First-principles data

compound; space group; system; method; remark; result
amorphous Ta₀.₇Y₀.₃O₁.₆N₀.₄ in contact with GaN; -; -; r²SCAN with hybrid band edges; a learned potential made the glass; hole injection barrier 0.338 eV
Au1 I4 K1 O12; No. 5; -; r²SCAN; -; "electron effective mass along a 2.8 m0; conduction-band effective mass along b 18 m0; conduction-band effective mass normal to the (001) plane 19 m0"
Cu2 Hf1 S2 Se1; No. 12; electron carriers; HSE06 with spin–orbit coupling; -; highest power factor normalised by the relaxation time at 300 K with a Seebeck coefficient of magnitude no less than 100 microvolts per K 6.0 ×10¹⁰ W/(m K² s)
Ag3 As1 Mg2 O6; No. 12; -; r²SCANh; -; atomic volume 12 A^3/atom
MnAu8Cu2; C2/m; -; r²SCAN; -; total magnetic moment per atom 0.4 μB/atom
Au1 Cu2 Pt1; No. 47; -; r²SCAN; -; "ħω_p (intraband, unscreened) 6.47 eV; unscreened plasma energy (minimum over polarisation directions) 6.21 eV; −ε_1/ε_2 at 633 nm 0.45; α_s (opaque sample) 33 %; fraction of daylight transmitted by a 10-nm-thick film 24 %; hyperbolic window width 0.00 eV"
KMoO3(IO3); P21/c; Mo 3d5/2 core level; HSE06; -; binding energy with respect to the top of the valence band 228.68 eV
Am1 Ba2 O6 Pu1; No. 225; -; r²SCAN shifted to the HSE06 gap; -; "long-wavelength index of refraction 2.13; high-frequency dielectric constant 4.55; refractive index at 589 nm 2.25; lowest photon energy with direct absorption coefficient α_dir ≥ 1 μm⁻¹ 2.76 eV; calculated blueshift of the absorption onset from the bandgap 0.24 eV; lowest photon energy with direct absorption coefficient α_dir ≥ 10 μm⁻¹ 2.81 eV"